Calculated properties

fluorite-type AuAl₂, (111) plane strained biaxially by -1.5% by DFT (r2SCAN) → lowest q = 0 optical phonon frequency ν_opt (minus sign if imaginary) 233.4 1/cm
Sc₂GeSb₂Te₇ in P3̄m1, #164, (0001) plane strained biaxially by -1% by rVV10 → lowest q = 0 optical phonon frequency ν_opt (minus sign if imaginary) 14.55 1/cm
Mg₆AlSn in P4/mmm, #123 by PET-OMat-S (machine-learned potential) → lowest q = 0 optical phonon frequency ν_opt (minus sign if imaginary) 82.84 1/cm
Cd₂ZnSe₃ in P3m1, #156 by DFT (PBEsol) → lowest q = 0 optical phonon frequency ν_opt (minus sign if imaginary) 31.05 1/cm
chalcopyrite MgSiN₂ by DFT (PBEsol) → lowest q = 0 optical phonon frequency ν_opt (minus sign if imaginary) 292.0 1/cm, mean κ_lat (T = 300 K) 58.79 W/(m K), phonon thermal conductivity perpendicular to the c-axis at room temperature 61.53 W/(m K), κL,c(300 K) 53.31 W/(m K), κl,avg (300 K, no isotope scattering) 62.48 W/(m K); vs experimental value: MgSiN2 (Pna21): thermal conductivity 21.9 W/(m K) (ceramic), thermal conductivity 23 W/(m K) (ceramic, 300 K)
ordered In₀.₂Al₀.₈P₀.₆As₀.₄ in I4̄m2, #119 by hybrid DFT (HSE06) → lowest q = 0 optical phonon frequency ν_opt (minus sign if imaginary) 60.00 1/cm
MgRh₂Si in P4/mmm, #123 by MACE-MPA-0 (machine-learned potential) → lowest q = 0 optical phonon frequency ν_opt (minus sign if imaginary) 100.1 1/cm
Ga₂S₂Te in Immm, #71 by WC → lowest q = 0 optical phonon frequency ν_opt (minus sign if imaginary) -110.8 1/cm
Fe₃Pd in Pmmn, #59 by DFT (PBEsol) → lowest q = 0 optical phonon frequency ν_opt (minus sign if imaginary) 48.12 1/cm
ordered Cs₀.₄Li₀.₆I in C2/m, #12, at 8 GPa by DFT (PBEsol) → lowest q = 0 optical phonon frequency ν_opt (minus sign if imaginary) 36.19 1/cm, average high-frequency dielectric constant 4.397, zero-frequency electronic refractive index (directional average) 2.097
YClBr2 in C2/m, +2.25% biaxial strain in the (001) plane by DFT (LDA) → lowest q = 0 optical phonon frequency ν_opt (minus sign if imaginary) 36.10 1/cm
MgAg2Al2 in C2/m, at 1.5 GPa by PET-OMat-S (machine-learned potential) → lowest q = 0 optical phonon frequency ν_opt (minus sign if imaginary) 64.75 1/cm
TiNbMo₄Ru₂ in R3̄m, #166 by PET-MAD-S 1.6 (machine-learned potential) → lowest q = 0 optical phonon frequency ν_opt (minus sign if imaginary) 118.7 1/cm
Cs₂Li₄Br₅Cl in I4̄2m, #121, +1.2% shear deformation between [100] and [001] by DFT (r2SCAN) → lowest q = 0 optical phonon frequency ν_opt (minus sign if imaginary) 47.16 1/cm, average high-frequency dielectric constant 2.738, zero-frequency electronic refractive index (directional average) 1.655
CaReSb₂ in P4/nmm, #129 by DFT (PBEsol) → lowest q = 0 optical phonon frequency ν_opt (minus sign if imaginary) -75.13 1/cm
Ta₂Pb in I4/mmm, #139, (110) plane strained biaxially by -2.4% by DFT (LDA) → lowest q = 0 optical phonon frequency ν_opt (minus sign if imaginary) 117.3 1/cm
H in I4/mmm, at 2 GPa by r2SCAN+D3(BJ) → lowest q = 0 optical phonon frequency ν_opt (minus sign if imaginary) 263.3 1/cm
LuCoIrGe2 in I-4m2, -1.5% biaxial strain in the (001) plane by hybrid DFT (HSE06) → lowest q = 0 optical phonon frequency ν_opt (minus sign if imaginary) 99.62 1/cm
ordered Mg₀.₅Cd₀.₅S₀.₅Te₀.₅ in P3m1, #156 by DFT (r2SCAN) → lowest q = 0 optical phonon frequency ν_opt (minus sign if imaginary) 41.89 1/cm
TiPt₂S₂Se₄ in P3m1, #156, at 1 GPa by rVV10 → lowest q = 0 optical phonon frequency ν_opt (minus sign if imaginary) 27.97 1/cm
Pt2GeSi in Fm-3m by DFT (PBEsol) → lowest q = 0 optical phonon frequency ν_opt (minus sign if imaginary) 79.62 1/cm
ordered MoS₀.₇₅Se₀.₂₅Te in P3m1, #156 by r2SCAN+rVV10 → lowest q = 0 optical phonon frequency ν_opt (minus sign if imaginary) 15.74 1/cm
V₄MoAl in P4/mmm, #123, at 6 GPa by hybrid DFT (HSE06) → lowest q = 0 optical phonon frequency ν_opt (minus sign if imaginary) 90.48 1/cm
MgBe₂SeS₂ in Cc, #9, uniaxial strain ε = +2.4% along [001] by hybrid DFT (HSE06) → lowest q = 0 optical phonon frequency ν_opt (minus sign if imaginary) 95.76 1/cm